DFT results

orthorhombic barium indium oxide (Ba5In6O14) in No. 36 by an optimally tuned hybrid with spin-orbit coupling => theoretical band gap 4.18 eV
tetragonal Y5MgAu4 intermetallic in No. 123 by r²SCAN => nearest neighbours (Y–Au) 3.03 Å, nearest neighbours (Y–Mg) 3.32 Å